## WNi$_5$PtCu$_5$ (Cm)
EAM (force field) results
remark: doubtful: it relaxed to a cell whose proportions differ from the given one's by over 8%
conventional cell volume (Z = 2): 281.0 Å³

## PbO$_2$ (lead(IV) oxide) (P4$_2$/nmc)
optB86b-vdW results
conventional cell volume (Z = 2): 80.10 Å³

## MgZn$_3$O$_4$ (Pm)
CHGNet 0.3.0 (machine-learned potential) results
conventional cell volume: 98.90 Å³
number of formula units Z: 1

## FeAu$_2$Sb (I4/mmm)
SevenNet-l3i5 (machine-learned potential) results
remark: not the ground state; doubtful: it relaxed to a cell whose proportions differ from the given one's by over 8%
conventional cell volume (8 atoms): 145.1 Å³

## TaAl (P-3m1)
PBEsol results
conventional cell volume (4 atoms): 67.75 Å³

## Tl$_2$HfF$_6$ (P-3m1)
r²SCAN results
conventional cell volume: 155.0 Å³
number of atoms in the cell: 9

## KSrP (P4/nmm)
LAK results
conventional cell volume: 214.8 Å³
number of atoms in the cell: 6

## Cu$_2$MgZrS$_4$ (I-4)
r²SCAN results
conventional cell volume: 330.4 Å³
number of formula units Z: 2
volume per atom: 20.65 Å³

## MgAsTe$_2$Br (C2/m)
PBEsol results
conventional cell volume: 580.2 Å³
number of atoms in the cell: 20
volume per atom: 29.01 Å³

## W$_3$TaMo$_2$B$_2$P$_2$ (Pm)
PET-OMAD-S (machine-learned potential) results
conventional cell volume: 127.8 Å³
number of atoms in the cell: 10

## CsCa$_3$O (P4mm)
PBEsol results
conventional cell volume (Z = 8): 1686 Å³
volume per atom: 42.14 Å³

## LaIrSb$_2$ (P4/nmm)
BLYP results
remark: doubtful: it relaxed to a cell whose proportions differ from the given one's by over 8%
conventional cell volume: 219.4 Å³
number of formula units Z: 2

## Ta3VNi2 (Fmm2)
r²SCAN+rVV10 results
conventional cell volume: 352.0 Å³
number of formula units Z: 4

## TaTiSn$_2$C$_4$ (P3m1)
PET-OMat-S (machine-learned potential) results
conventional cell volume: 121.4 Å³
number of atoms in the cell: 8

## AlAs (P42/mnm)
PBEsol+D3(BJ) results
conventional cell volume: 187.1 Å³
number of formula units Z: 4
volume per atom: 23.38 Å³

## SnGe7 (Pmm2)
PBE results
conventional cell volume (16 atoms): 406.3 Å³
volume per atom: 25.39 Å³

## Fe$_4$Co$_3$NiPt$_4$ (Imm2)
EAM (force field) results
conventional cell volume: 283.8 Å³
number of atoms in the cell: 24

## Al2Te3 (C2/c)
PET-OMat-S (machine-learned potential) results
conventional cell volume (20 atoms): 561.7 Å³

## NaMgAlN2 (P2/m)
r²SCANh results
conventional cell volume: 120.6 Å³
number of atoms in the cell: 10

## TiZrMo$_4$ (F-43m)
r²SCAN results
conventional cell volume: 420.4 Å³
number of formula units Z: 4

## HfTa$_2$Pt$_2$S$_{10}$ (C2/m)
r²SCAN+D3(BJ) results
conventional cell volume: 600.9 Å³
number of atoms in the cell: 30

## Si$_2$GeN$_4$ (P2$_1$/m)
PBEsol results
conventional cell volume: 155.0 Å³
number of atoms in the cell: 14
volume per atom: 11.07 Å³

## Hf$_2$TiCu (P4/mmm)
r²SCAN results
conventional cell volume (Z = 1): 72.80 Å³

## Ga$_4$Ge$_3$ (C2/m)
r²SCAN results
conventional cell volume: 2936 Å³
number of formula units Z: 20

## γ-InSe (R3m)
r²SCAN+rVV10 results
conventional cell volume (hexagonal axes): 353.2 Å³
number of atoms in the cell: 12
volume per atom: 29.43 Å³

## ZnCoS$_2$ (R3m)
r²SCAN+rVV10 results
conventional cell volume (hexagonal axes): 447.1 Å³
number of atoms in the cell: 24
volume per atom: 18.63 Å³

## AlBiO$_3$ (R-3)
PBE+D3(BJ) results
remark: doubtful: the cell may not be fully relaxed
conventional cell volume (hexagonal axes): 422.9 Å³
number of formula units Z: 6
volume per atom: 14.10 Å³

## MgSnGe$_2$N$_4$ (Cm)
PET-MAD-S 1.6 (machine-learned potential) results
conventional cell volume: 213.4 Å³
number of atoms in the cell: 16

## LuCuS$_2$ (R-3m)
HSEsol results
conventional cell volume (hexagonal axes): 215.3 Å³
number of atoms in the cell: 12
volume per atom: 17.94 Å³

## Ag$_3$AsS$_4$ (silver thioarsenate) (Pmn2$_1$)
r²SCAN results
conventional cell volume (16 atoms): 361.5 Å³
volume per atom: 22.59 Å³

## ZrSc$_7$Bi$_4$ (I-42m)
r²SCAN+SOC results
conventional cell volume: 585.5 Å³
number of atoms in the cell: 24
volume per atom: 24.40 Å³

## Ca4Pd3Cu (Pmm2)
PET-OMAD-S (machine-learned potential) results
conventional cell volume (Z = 1): 181.1 Å³